{"formula": "Zr4AuAlN2", "sg": "P-6m2", "xc": "r2SCAN", "plasma frequency ωp [eV]": 3.41, "Fermi velocity vF (rms) [×10⁵ m/s]": 4.32, "ρ0λ product [×10⁻¹⁶ Ω m²]": 19.6, "minimum unscreened plasma frequency [eV]": 2.13, "ħω_p (max) [eV]": 3.90, "ρ0λ along the best axis [×10⁻¹⁶ Ω m²]": 15.4}
{"formula": "monoclinic As1 P2 S3 Th6", "sg": "C2/m", "xc": "r2SCAN", "plasma frequency ωp [eV]": 4.80, "Fermi velocity vF (rms) [×10⁵ m/s]": 6.21, "ρ0λ product [×10⁻¹⁶ Ω m²]": 14.2, "minimum unscreened plasma frequency [eV]": 4.50, "ħω_p (max) [eV]": 4.98, "ρ0λ along the best axis [×10⁻¹⁶ Ω m²]": 13.5}
{"formula": "monoclinic Fe1 Rh2 Se4", "sg": "Cm", "xc": "r2SCAN", "plasma frequency ωp [eV]": 0.79, "Fermi velocity vF (rms) [×10⁵ m/s]": 1.48, "ρ0λ product [×10⁻¹⁶ Ω m²]": 132, "minimum unscreened plasma frequency [eV]": 0.65, "ħω_p (max) [eV]": 0.92, "ρ0λ along the best axis [×10⁻¹⁶ Ω m²]": 95.7}
{"formula": "Ti2MnNiPt2Ga2", "sg": "P-4m2", "xc": "r2SCAN", "plasma frequency ωp [eV]": 1.87, "Fermi velocity vF (rms) [×10⁵ m/s]": 1.72, "ρ0λ product [×10⁻¹⁶ Ω m²]": 27.1, "minimum unscreened plasma frequency [eV]": 1.68, "ħω_p (max) [eV]": 1.95, "ρ0λ along the best axis [×10⁻¹⁶ Ω m²]": 24.6}
{"formula": "YCo4Al", "sg": "P-6m2", "xc": "r2SCAN", "plasma frequency ωp [eV]": 4.24, "Fermi velocity vF (rms) [×10⁵ m/s]": 4.10, "ρ0λ product [×10⁻¹⁶ Ω m²]": 13.3, "minimum unscreened plasma frequency [eV]": 3.80, "ħω_p (max) [eV]": 4.99, "ρ0λ along the best axis [×10⁻¹⁶ Ω m²]": 12.6}
{"formula": "SrMg3Ag2", "sg": "C2/m", "xc": "r2SCAN", "plasma frequency ωp [eV]": 4.63, "Fermi velocity vF (rms) [×10⁵ m/s]": 6.86, "ρ0λ product [×10⁻¹⁶ Ω m²]": 17.0, "minimum unscreened plasma frequency [eV]": 3.64, "ħω_p (max) [eV]": 5.51, "ρ0λ along the best axis [×10⁻¹⁶ Ω m²]": 12.5}
{"formula": "hexagonal La5 P1 Pb3", "sg": "P6_3/mcm", "xc": "r2SCAN", "plasma frequency ωp [eV]": 0.58, "Fermi velocity vF (rms) [×10⁵ m/s]": 1.87, "ρ0λ product [×10⁻¹⁶ Ω m²]": 297, "minimum unscreened plasma frequency [eV]": 0.54, "ħω_p (max) [eV]": 0.65, "ρ0λ along the best axis [×10⁻¹⁶ Ω m²]": 250}
{"formula": "monoclinic Ag3 Ca2 Ga1", "sg": "Cm", "xc": "r2SCAN", "plasma frequency ωp [eV]": 3.74, "Fermi velocity vF (rms) [×10⁵ m/s]": 4.62, "ρ0λ product [×10⁻¹⁶ Ω m²]": 17.9, "minimum unscreened plasma frequency [eV]": 2.79, "ħω_p (max) [eV]": 4.30, "ρ0λ along the best axis [×10⁻¹⁶ Ω m²]": 14.1}
{"formula": "FeCo3Ge", "sg": "Cmcm", "xc": "r2SCAN", "plasma frequency ωp [eV]": 5.68, "Fermi velocity vF (rms) [×10⁵ m/s]": 5.26, "ρ0λ product [×10⁻¹⁶ Ω m²]": 10.4, "minimum unscreened plasma frequency [eV]": 5.00, "ħω_p (max) [eV]": 6.15, "ρ0λ along the best axis [×10⁻¹⁶ Ω m²]": 8.07}
{"formula": "orthorhombic Al3 Zn2 Zr3", "sg": "Cmcm", "xc": "r2SCAN", "plasma frequency ωp [eV]": 2.67, "Fermi velocity vF (rms) [×10⁵ m/s]": 3.66, "ρ0λ product [×10⁻¹⁶ Ω m²]": 26.6, "minimum unscreened plasma frequency [eV]": 2.48, "ħω_p (max) [eV]": 2.99, "ρ0λ along the best axis [×10⁻¹⁶ Ω m²]": 23.0}
{"formula": "tetragonal Co1 Fe2 N1 Ni1", "sg": "P4/mmm", "xc": "r2SCAN", "plasma frequency ωp [eV]": 3.75, "Fermi velocity vF (rms) [×10⁵ m/s]": 3.28, "ρ0λ product [×10⁻¹⁶ Ω m²]": 12.6, "minimum unscreened plasma frequency [eV]": 3.74, "ħω_p (max) [eV]": 3.76, "ρ0λ along the best axis [×10⁻¹⁶ Ω m²]": 12.6}
{"formula": "orthorhombic Ag2 Cl5 Cu1 Na1", "sg": "Cmc2_1", "xc": "r2SCAN+U+rVV10", "plasma frequency ωp [eV]": 0.52, "Fermi velocity vF (rms) [×10⁵ m/s]": 0.94, "ρ0λ product [×10⁻¹⁶ Ω m²]": 199, "minimum unscreened plasma frequency [eV]": 0.10, "ħω_p (max) [eV]": 0.86, "ρ0λ along the best axis [×10⁻¹⁶ Ω m²]": 80.5}
{"formula": "tetragonal Cu1 Hf2 In1", "sg": "I4/mmm", "xc": "r2SCAN", "plasma frequency ωp [eV]": 2.40, "Fermi velocity vF (rms) [×10⁵ m/s]": 2.81, "ρ0λ product [×10⁻¹⁶ Ω m²]": 26.7, "minimum unscreened plasma frequency [eV]": 2.32, "ħω_p (max) [eV]": 2.55, "ρ0λ along the best axis [×10⁻¹⁶ Ω m²]": 23.2}
{"formula": "orthorhombic Cu2 Pd8 S1", "sg": "Immm", "xc": "r2SCAN", "plasma frequency ωp [eV]": 3.45, "Fermi velocity vF (rms) [×10⁵ m/s]": 3.21, "ρ0λ product [×10⁻¹⁶ Ω m²]": 15.3, "minimum unscreened plasma frequency [eV]": 3.16, "ħω_p (max) [eV]": 3.76, "ρ0λ along the best axis [×10⁻¹⁶ Ω m²]": 15.0}
{"formula": "Tm4RhIn", "sg": "F-43m", "xc": "r2SCAN", "plasma frequency ωp [eV]": 1.01, "Fermi velocity vF (rms) [×10⁵ m/s]": 1.82, "ρ0λ product [×10⁻¹⁶ Ω m²]": 96.0}
{"formula": "tetragonal Ga4 Sn1 Sr2 Zn3", "sg": "P-4m2", "xc": "r2SCAN", "plasma frequency ωp [eV]": 4.85, "Fermi velocity vF (rms) [×10⁵ m/s]": 8.30, "ρ0λ product [×10⁻¹⁶ Ω m²]": 18.8, "minimum unscreened plasma frequency [eV]": 2.38, "ħω_p (max) [eV]": 5.70, "ρ0λ along the best axis [×10⁻¹⁶ Ω m²]": 14.1}
{"formula": "orthorhombic Nb1 Ti3 Zn4", "sg": "Pmmm", "xc": "r2SCAN", "plasma frequency ωp [eV]": 2.27, "Fermi velocity vF (rms) [×10⁵ m/s]": 2.55, "ρ0λ product [×10⁻¹⁶ Ω m²]": 25.5, "minimum unscreened plasma frequency [eV]": 1.66, "ħω_p (max) [eV]": 3.15, "ρ0λ along the best axis [×10⁻¹⁶ Ω m²]": 14.1}
{"formula": "Y8Zn2Ga", "sg": "C2/m", "xc": "r2SCAN", "plasma frequency ωp [eV]": 1.78, "Fermi velocity vF (rms) [×10⁵ m/s]": 2.15, "ρ0λ product [×10⁻¹⁶ Ω m²]": 36.4, "minimum unscreened plasma frequency [eV]": 1.48, "ħω_p (max) [eV]": 2.24, "ρ0λ along the best axis [×10⁻¹⁶ Ω m²]": 25.4}
{"formula": "cubic Ho1 Rh1", "sg": "Pm-3m", "xc": "r2SCAN", "plasma frequency ωp [eV]": 4.57, "Fermi velocity vF (rms) [×10⁵ m/s]": 5.97, "ρ0λ product [×10⁻¹⁶ Ω m²]": 15.0}
{"formula": "tetragonal Hf2 Mn1 Rh1", "sg": "P4/mmm", "xc": "r2SCAN", "plasma frequency ωp [eV]": 4.37, "Fermi velocity vF (rms) [×10⁵ m/s]": 6.22, "ρ0λ product [×10⁻¹⁶ Ω m²]": 16.7, "minimum unscreened plasma frequency [eV]": 3.75, "ħω_p (max) [eV]": 5.39, "ρ0λ along the best axis [×10⁻¹⁶ Ω m²]": 11.2}
{"formula": "cubic Au1 La1 Mg1 Zn1", "sg": "F-43m", "xc": "r2SCAN", "plasma frequency ωp [eV]": 4.08, "Fermi velocity vF (rms) [×10⁵ m/s]": 5.43, "ρ0λ product [×10⁻¹⁶ Ω m²]": 17.0}
{"formula": "tetragonal Cl5 Hg2 U1", "sg": "I4/mmm", "xc": "r2SCAN+rVV10", "plasma frequency ωp [eV]": 2.83, "Fermi velocity vF (rms) [×10⁵ m/s]": 7.57, "ρ0λ product [×10⁻¹⁶ Ω m²]": 58.6, "minimum unscreened plasma frequency [eV]": 0.17, "ħω_p (max) [eV]": 4.90, "ρ0λ along the best axis [×10⁻¹⁶ Ω m²]": 19.7}
{"formula": "monoclinic Ca1 In9 Mg3", "sg": "C2/m", "xc": "r2SCAN", "plasma frequency ωp [eV]": 5.89, "Fermi velocity vF (rms) [×10⁵ m/s]": 9.15, "ρ0λ product [×10⁻¹⁶ Ω m²]": 13.7, "minimum unscreened plasma frequency [eV]": 5.56, "ħω_p (max) [eV]": 6.33, "ρ0λ along the best axis [×10⁻¹⁶ Ω m²]": 12.2}
{"formula": "MoFe2Pt", "sg": "I-4m2", "xc": "r2SCAN", "plasma frequency ωp [eV]": 3.73, "Fermi velocity vF (rms) [×10⁵ m/s]": 3.32, "ρ0λ product [×10⁻¹⁶ Ω m²]": 13.1, "minimum unscreened plasma frequency [eV]": 3.12, "ħω_p (max) [eV]": 4.00, "ρ0λ along the best axis [×10⁻¹⁶ Ω m²]": 11.9}